Simulation summary

Q: What does r2SCAN+rVV10 give for Fr2S2 in Immm?
A: The vibrational entropy S_vib at T = 50 K is 57.2 J/(mol K), the vibrational entropy S_vib at T = 100 K is 106.4 J/(mol K), the vibrational entropy S_vib at T = 200 K is 166.8 J/(mol K), the vibrational entropy S_vib at T = 298 K is 204.0 J/(mol K), the vibrational entropy S_vib at T = 600 K is 272.0 J/(mol K) and the vibrational entropy S_vib at T = 1000 K is 322.8 J/(mol K).